rhombohedral Sr2NI (10-14) covered by cubic Al (111) was studied in r²SCAN+rVV10 with HSE06 band edges (remark: this method failed a lab check: a barrier's change between two metals on one substrate), where its n-type barrier height equals 0.776 eV and its p-type barrier height equals 2.02 eV.
hexagonal CdS (10-10) covered by orthorhombic YSi (001) was studied in r²SCAN+rVV10 with HSE06 band edges (remark: this method failed a lab check: a barrier's change between two metals on one substrate), where its n-type barrier height equals -0.04 eV and its p-type barrier height equals 2.23 eV.
the Tl (0001)–PbF2 (110) interface was studied in r²SCAN+rVV10 with HSE06 band edges, where its n-type barrier height equals 2.01 eV.
the NiAl (110)–corundum-type Al2O3 (01−12) interface was studied in r²SCAN+rVV10 with HSE06 band edges, where its n-type barrier height equals 3.94 eV.
Zn deposited on AlAs (001) was studied in r²SCAN with HSE06 band edges (remark: this method failed a lab check: a barrier's change between two contacts on one III–V crystal; this method failed a lab check: a barrier's change between two nitrides or other such compounds on Si or Ge), where its n-type barrier height equals 1.02 eV and its p-type barrier height equals 0.977 eV.
Cmcm ZrSi2(021) on R-3m Ba2PCl(0001) was studied in r²SCAN+rVV10 with HSE06 band edges (remark: this method failed a lab check: a barrier's change between two metals on one substrate), where its n-type barrier height equals 1.30 eV and its p-type barrier height equals 0.51 eV.
Zr2Rh deposited on β-Ga2O3 (001) was studied in r²SCAN with HSE06 band edges (remark: this method failed its lab check), where its n-type barrier height equals -0.06 eV and its p-type barrier height equals 4.25 eV.
tetragonal HgCdTe2 (001) [zincblende (100)] covered by cubic TaN (100) was studied in r²SCAN+rVV10 with HSE06 band edges (remark: this method failed a lab check: a barrier's change between two metals on one substrate), where its n-type barrier height equals -0.45 eV and its p-type barrier height equals 0.88 eV.
Ru2Si deposited on Si (110), with segregated Sb was studied in r²SCAN with HSE06 band edges (remark: this method failed its lab check), where its n-type barrier height equals 0.48 eV and its p-type barrier height equals 0.64 eV.
Within r²SCAN+rVV10 with HSE06 band edges, orthorhombic Sr3SiO (010) covered by cubic HfRu (100) (remark: this method failed a lab check: a barrier's change between two metals on one substrate) is found to have an n-type barrier height of 0.767 eV and a p-type barrier height of -0.0839 eV.
Within r²SCAN+rVV10 with HSE06 band edges, tetragonal BaHfN2 (001) covered by orthorhombic CaAg (001) (remark: this method failed a lab check: a barrier's change between two metals on one substrate) is found to have an n-type barrier height of 0.66 eV and a p-type barrier height of 1.48 eV.
Im-3m Ta(100) on P2/c LuTaO4(11-1) was studied in r²SCAN+rVV10 with HSE06 band edges (remark: this method failed a lab check: a barrier's change between two metals on one substrate), where its n-type barrier height equals 1.28 eV and its p-type barrier height equals 4.43 eV.
Hf5Sn3 deposited on InP (100) was studied in r²SCAN with HSE06 band edges (remark: this method failed its lab check), where its n-type barrier height equals 0.41 eV and its p-type barrier height equals 0.93 eV.
MoSi2 deposited on β-Ga2O3 (100) was studied in r²SCAN with HSE06 band edges (remark: this method failed its lab check), where its n-type barrier height equals 0.54 eV and its p-type barrier height equals 3.65 eV.
Within r²SCAN+rVV10 with HSE06 band edges, cubic CuBr (110) covered by hexagonal TaB2 (0001) (remark: this method failed a lab check: a barrier's change between two metals on one substrate) is found to have an n-type barrier height of 1.19 eV and a p-type barrier height of 1.00 eV.
WSi2 on Si(001), with segregated S was studied in r²SCAN with HSE06 band edges (remark: this method failed its lab check), where its n-type barrier height equals 0.53 eV and its p-type barrier height equals 0.59 eV.
Im-3m Li(110) on F-43m ZnTe(110) was studied in r²SCAN+rVV10 with HSE06 band edges (remark: this method failed a lab check: a barrier's change between two metals on one substrate), where its n-type barrier height equals 0.815 eV and its p-type barrier height equals 1.22 eV.
Ru2Si deposited on N-terminated diamond (110) was studied in r²SCAN with HSE06 band edges (remark: this method failed its lab check), where its n-type barrier height equals 2.43 eV and its p-type barrier height equals 2.86 eV.
Within r²SCAN with HSE06 band edges, Mo3Ge deposited on GaP (110) (remark: this method failed its lab check) is found to have an n-type barrier height of 1.15 eV and a p-type barrier height of 1.08 eV.
Within r²SCAN+rVV10 with HSE06 band edges, the Bi (0001)–Sc2O3 (110) interface is found to have an n-type barrier height of 2.89 eV.
Fm-3m Al(111) on Cmc21 Mg2PN3(100), fit 2 was studied in r²SCAN+rVV10 with HSE06 band edges (remark: this method failed a lab check: a barrier's change between two metals on one substrate), where its n-type barrier height equals 1.99 eV and its p-type barrier height equals 3.16 eV.
orthorhombic SrGa2Te4 (010) covered by tetragonal WSi2 (001) was studied in r²SCAN+rVV10 with HSE06 band edges (remark: this method failed a lab check: a barrier's change between two metals on one substrate), where its n-type barrier height equals 0.12 eV and its p-type barrier height equals 0.72 eV.
NbPd3 deposited on GaAs (100) was studied in r²SCAN with HSE06 band edges (remark: this method failed its lab check), where its n-type barrier height equals 0.59 eV and its p-type barrier height equals 0.64 eV.
CuAu(101) on CaMoO4(112) (scheelite structure) was studied in r²SCAN+rVV10 with HSE06 band edges, where its n-type barrier height equals 1.00 eV.
TiB2 deposited on diamond (111) was studied in r²SCAN with HSE06 band edges (remark: this method failed its lab check), where its n-type barrier height equals 3.88 eV and its p-type barrier height equals 1.41 eV.
the Be (0001)–KCl (110) interface was studied in r²SCAN+rVV10 with HSE06 band edges, where its n-type barrier height equals 3.38 eV.
Within r²SCAN+rVV10 with HSE06 band edges, tetragonal Ag2BaGeS4 (001) covered by tetragonal V5Si3 (110), fit 2 (remark: this method failed a lab check: a barrier's change between two metals on one substrate) is found to have an n-type barrier height of 0.575 eV and a p-type barrier height of 1.05 eV.
Within r²SCAN+rVV10 with HSE06 band edges, rhombohedral KNdTe2 (10-14) covered by tetragonal Ba2Nb5O9 (001) (remark: this method failed a lab check: a barrier's change between two metals on one substrate; 4f levels left out) is found to have an n-type barrier height of 1.08 eV and a p-type barrier height of 0.51 eV.
Within r²SCAN+rVV10 with HSE06 band edges, Fm-3m Al(111) on Pnma BaCu2S2(001), fit 2 (remark: this method failed a lab check: a barrier's change between two metals on one substrate) is found to have an n-type barrier height of 1.21 eV and a p-type barrier height of 0.826 eV.
cubic CdSe (100) covered by orthorhombic NiSi (111) was studied in r²SCAN+rVV10 with HSE06 band edges (remark: this method failed a lab check: a barrier's change between two metals on one substrate), where its n-type barrier height equals 0.07 eV and its p-type barrier height equals 1.32 eV.
Within r²SCAN+rVV10 with HSE06 band edges, orthorhombic AlInN2 (100) [wurtzite (11-20)] covered by tetragonal HfSiS (001) (remark: this method failed a lab check: a barrier's change between two metals on one substrate) is found to have an n-type barrier height of 1.69 eV and a p-type barrier height of 0.827 eV.
Within r²SCAN+rVV10 with HSE06 band edges, orthorhombic SrCO3 (100) covered by rhombohedral PdCoO2 (0001) (remark: this method failed a lab check: a barrier's change between two metals on one substrate) is found to have an n-type barrier height of 2.75 eV and a p-type barrier height of 3.65 eV.